Computed values

Calculations on monoclinic WO3 [P2_1/c] (+3% uniaxial strain along [010], other dimensions held) with HSE06 (remark: without LO-TO splitting) yield a highest zone-center phonon of 1091 cm-1. Calculations on Y2Cr2O7 (yttrium chromium oxide) [I4_1/a] with r2SCAN+U (remark: without LO-TO splitting) yield a highest zone-center phonon of 710 cm-1. With HSE06, we obtain for Sc2SnO5 (scandium tin oxide) [Cmc2_1] (remark: without LO-TO splitting) a highest zone-center phonon of 719 cm-1. With SevenNet-l3i5 (machine-learned potential), we obtain for TaNi2Si2 (tantalum nickel silicide) [I4/mmm] (remark: without LO-TO splitting) a highest zone-center phonon of 602 cm-1. With PET-OMat-S (machine-learned potential), we obtain for Ni3Pb intermetallic [Pm-3m] (remark: without LO-TO splitting) a highest zone-center phonon of 220 cm-1. Calculations on Ge4SSeTe2 [R-3m] (at 1.5 GPa) with PET-MAD-S 1.6 (machine-learned potential) (remark: without LO-TO splitting) yield a highest zone-center phonon of 237 cm-1. Calculations on BaMn3(CO3)4 [R32] with r2SCAN+U (remark: has imaginary modes; without LO-TO splitting) yield a highest zone-center phonon of 1502 cm-1. With rev-vdW-DF2, we obtain for GeCl4 [C2/c] (at 3 GPa) (remark: without LO-TO splitting) a highest zone-center phonon of 438 cm-1. Calculations on Ba2(C3O3N3)(OCN) [P-1] with r2SCAN (remark: without LO-TO splitting) yield a highest zone-center phonon of 2242 cm-1. With PET-OMat-S (machine-learned potential), we obtain for CrHgO2 (chromium mercury oxide) [R-3m] (remark: without LO-TO splitting) a highest zone-center phonon of 506 cm-1. Calculations on C7H5CuN3O2 [Pnma] with r2SCAN+rVV10 (remark: without LO-TO splitting) yield a highest zone-center phonon of 3209 cm-1. Calculations on ordered CdSe0.25Te0.75 [Pm] (-0.5% biaxial strain in the (001) plane) with bond-order (force field) (remark: without LO-TO splitting) yield a highest zone-center phonon of 210 cm-1.